crystal & space group & system & functional & result & measured \\
\hline
wurtz-stannite Ag$_2$CdGeS$_4$ & - & - & r2SCAN & mean on-site force constant Φ$_{ii}$ of Ag 46 N/m; mean on-site force constant Φ$_{ii}$ of Cd 85 N/m; mean on-site force constant Φ$_{ii}$ of Ge 244 N/m; mean on-site force constant Φ$_{ii}$ of S 136 N/m & - \\
HfPdGe & P-6m2 & - & PBEsol & θ$_D$ from elastic constants 321.0 K & - \\
AlVF$_5$ & Immm, no. 71 & - & r2SCAN+U & electron DOS mass m$_{de}$ 15 m₀; effective density of states in the conduction band at 300 K 1.4e+21 cm^-3; gap to the next-higher conduction band in the same spin channel 0.56 eV; energy separation to the opposite-spin conduction band minimum 0.36 eV; hole effective mass m$_p$* 18 m₀; hole DOS effective mass 13 m₀ & - \\
PtGe & P3m1 & - & BLYP & computed E$_{gap}$ 0.00 eV & PtGe (phase not stated): band gap 0 eV (a metal, no gap) \\
Pd3AuZn4 & P4/mmm & - & MS-B86bl & density of electronic states g(E) within roughly 0.2 eV on either side of the Fermi level 0.240 states/eV per atom & - \\
K$_2$NaInAs$_2$ & Ibam, no. 72 & - & r2SCAN+rVV10 and r2SCAN & Raman shift of the strongest line 168 cm-1; percent of the area under the Raman spectrum due to the strongest band 50; scattering efficiency of the strongest Raman line 1200 ×10⁻⁹ per cm per sr; spectrally integrated Raman efficiency (all bands) 2500 ×10⁻⁹ per cm per sr; orientationally averaged clamped-ion permittivity 6.56 & - \\
Cs$_2$MgHF$_3$ & Immm, no. 71 & - & r2SCAN & V$_{zz}$ at the Cs nucleus 2.94 ×10²¹ V/m²; EFG asymmetry (Cs) 0.59; abs(C$_Q$) for Cs 0.244 MHz; highest pure quadrupole resonance frequency of cesium 0.050 MHz; V$_{zz}$ at the Mg nucleus -1.88 ×10²¹ V/m²; EFG asymmetry (Mg) 0.31 & - \\
K2CrHf2Se6 & C2/m & - & r2SCAN+rVV10 & V/N 26.8 Å3/atom & - \\
Mg$_3$Mo$_2$O$_8$(SeO$_3$) & P$\bar{1}$, no. 2 & - & r2SCAN & splitting of the top two valence bands 0.01 eV & - \\
RbTbSe$_2$ & R$\bar{3}$m, no. 166 & - & r2SCAN+rVV10 shifted to the HSE06 gap & zero-frequency electronic refractive index 2.26; electronic contribution to the dielectric constant 5.12; optical constant n at 589 nm 2.40; birefringence in the long-wavelength limit 0.107; Δn(589 nm) 0.147; Abbe number (ν$_d$) 11 & - \\
ditantalum pentoxide & Cm, no. 8 & at a temperature of 600 K & r2SCAN & median mean free path of heat carriers 6.4 nm; median phonon group velocity (heat-carrying modes) 2.5 km/s; median phonon scattering time for heat-carrying modes 2.4 ps & - \\
MgAg$_6$Al$_6$ & P6/mmm, no. 191 & - & r2SCAN & resistivity–mean free path product along the worst axis 20.2 ×10⁻¹⁶ Ω m² & - \\
potassium hexachloromanganate(II) & Im$\bar{3}$m, no. 229 & - & r2SCAN+U+rVV10 & splitting between the top valence band and the next same-spin band 0.07 eV & - \\
TbAl$_2$Si$_2$ & P$\bar{3}$m1, no. 164 & - & r2SCAN & C$_{11}$ 141 GPa; C$_{12}$ 51.7 GPa; C$_{13}$ 57.9 GPa; C$_{33}$ 141 GPa; C$_{44}$ 59.0 GPa; C$_{14}$ 17.1 GPa & - \\
Mg$_6$ZnIn$_{12}$ & R$\bar{3}$, no. 148 & - & r2SCAN & Zn 3d projected DOS at the Fermi level (states/eV per Zn atom) 0.010; In 5s projected DOS at the Fermi level (states/eV per In atom) 0.13; In 5p projected DOS at the Fermi level (states/eV per In atom) 0.41 & - \\
VMoSiGe & Pmm2 & - & PBEsol & V/N 14.3 Å3/atom & - \\